Simulation summary

| Crystal | Symmetry | Case | Method | Remark | Result |
|---|---|---|---|---|---|
| V₂Ir₅Pt | Amm2 | - | r2SCAN | - | small-sphere absorption in water over the 400–700 nm range 5.6 μm²/μm³; small-sphere absorption in water over the 700–1350 nm range 2.5 μm²/μm³ |
| Cu₂ZnGeSe₂S₂ | Pmn2₁ | - | r²SCAN + SOC | The undoped crystal's own electrons and holes change the coefficient by 10 μV/K or more up to 10¹⁸ per cm³ at 600 K and up to 10¹⁹ at 900 K, and the second set's often at heavier doping and lower temperature too. Those values, of which some even have their sign reversed, hang on the gap, and on giving electrons and holes the same relaxation time. r2SCAN usually makes a gap too narrow. HSE06 gives these bands a gap of 1.45 eV | undoped electrical conductivity over relaxation time at 600 K 0.0084 ×10¹⁸ per Ω m s; undoped electrical conductivity over relaxation time at 900 K 0.11 ×10¹⁸ per Ω m s |
| (001) La₃Ru₂In₃ surface | C2/m | - | r2SCAN | - | work function φ 3.0 eV |
| Ge3SeS2 | P21/m | N on S's site, site 2e at 0.95 0.25 0.61 | HSE06 | - | acceptor level (0/-) above E_v 0.02 eV; acceptor level (0/-) below E_c 0.88 eV |
| Sr4GaSi3 | Pmm2 | - | r2SCAN | - | incompressibility 43 GPa |
| YCrTaO₆ | P-31c | - | r²SCAN+U | - | magnetic moment 0.2 μB per atom |
| MgBi2O6 | P42/mnm | +1% uniaxial strain along [001] | N12 | - | mean atomic volume 13 Å³/atom |
| HfS₂/MoTeSe bilayer | - | - | r²SCAN+rVV10 with HSE06 band edges | - | E_c(HfS₂) - E_c(MoTeSe) -0.644 eV |
| AgAl2O(BO3)2 | C2 | - | r²SCAN shifted to the HSE06 gap | - | calculated energy difference ΔE (absorption onset minus band gap) 0.13 eV; direct optical absorption onset E_onset at 10 μm⁻¹ 2.02 eV; α_dir(589 nm) 25 per μm; ideal solar conversion efficiency of a 0.5 micron thick PV cell without phonon-assisted absorption 23.7 % |
| Sr₂Ag | I4/mmm | - | PBEsol | - | ρ_0λ along c 16.17 10⁻¹⁶ Ω m² |
| La₂HfZrO₇ | Cm | under 15 GPa pressure | r²SCAN+D3(BJ)-ATM | - | average electronic part of the relative permittivity 4.863; direction-averaged n(0) 2.205 |
| (0001) HoScB₄ surface | P6/mmm | - | r2SCAN | - | work function φ 3.2 eV |
| Ge₂VI₆ | C2/m | - | r²SCAN+U+rVV10 | - | hole effective mass at 18° from the normal to the bc plane 0.91 m_e; hole mass 18° off the c-axis 1.5 m_e; hole eff. mass (b direction) 2.2 m_e |
| SrPt(BO₃)₂ | R-3 | absolute temperature 600 K | r2SCAN | - | cubic anharmonic force as a percentage of the harmonic force at classical thermal displacements 19; percentage contribution of four-phonon processes to the scattering of heat-carrying phonons 12; percent of lattice heat conduction due to interband phonon tunneling 6 |
| chromium molybdate | Pbcn | - | r2SCAN | - | max. atomic moment 2.34 Bohr magnetons; saturation magnetization 0.00 T; min(E_non-FM) − E_FM -13 meV per magnetic atom |
| Rb₃Tl₄Cl₈ | C2/m | - | r²SCAN+rVV10 | - | distance to the convex hull 79 meV atom⁻¹; cohesive energy E_c 3.05 eV/atom; theoretical density 4.27 g cm⁻³; heat of formation with spin-orbit effects included -1.507 eV/atom |